First-principles data

When FePtCu$_2$ (I-4m2, No. 119) is calculated with DFT-r2SCAN, the energy above hull is 49 meV/atom, the cohesive energy is 4.66 eV/atom, the states at Fermi level is 0.50 per eV per atom, the unenhanced Sommerfeld coefficient is 4.68 mJ/(mol K²), the density is 12.27 g/cm³ and the formation energy with spin-orbit coupling is -0.120 eV/atom.
We ran DFT-r2SCAN on AgAu$_5$Zn$_6$ (Cmmm, No. 65) and found that its energy above hull is 8 meV/atom, its cohesive energy is 2.60 eV/atom, its states at Fermi level is 0.23 per eV per atom, its unenhanced Sommerfeld coefficient is 6.4 mJ/(mol K²), its density is 13.16 g/cm³ and its formation energy with spin-orbit coupling is -0.206 eV/atom.
We ran DFT-r2SCAN on Na$_5$Ce$_3$S$_8$ (R-3m, No. 166) and found that its energy above hull is 13 meV/atom, its cohesive energy is 4.42 eV/atom, its states at Fermi level is 0.88 per eV per atom, its unenhanced Sommerfeld coefficient is 33.0 mJ/(mol K²) and its density is 3.47 g/cm³.
We ran DFT-r2SCAN on Sr$_3$Ca$_{12}$Mg (P4/mmm, No. 123) and found that its energy above hull is 31 meV/atom, its cohesive energy is 1.99 eV/atom, its states at Fermi level is 1.24 per eV per atom, its unenhanced Sommerfeld coefficient is 46.9 mJ/(mol K²) and its density is 1.82 g/cm³.
We ran DFT-r2SCAN on Ta$_3$GeB$_2$ (P6$_3$/mmc, No. 194) and found that its energy above hull is 91 meV/atom, its cohesive energy is 7.30 eV/atom, its states at Fermi level is 0.38 per eV per atom, its unenhanced Sommerfeld coefficient is 5.46 mJ/(mol K²), its density is 12.77 g/cm³ and its formation energy with spin-orbit coupling is -0.620 eV/atom.
We ran PET-OMAD-S (machine-learned potential) on AIS (AgInS2) (P3m1, No. 156) and found that its entropy at 298.15 K is 154.72 J/(mol K).
When Mg$_2$Co$_3$P (R-3m, No. 166) is calculated with DFT-r2SCAN, the energy above hull is 89 meV/atom, the cohesive energy is 3.75 eV/atom, the states at Fermi level is 0.30 per eV per atom, the unenhanced Sommerfeld coefficient is 4.26 mJ/(mol K²) and the density is 5.65 g/cm³.
When Mn2Co21B6 (Fm-3m) is calculated with DFT-r2SCAN, the energy above hull is 44 meV/atom, the cohesive energy is 5.04 eV/atom, the states at Fermi level is 0.87 per eV per atom, the unenhanced Sommerfeld coefficient is 59.7 mJ/(mol K²) and the density is 8.31 g/cm³.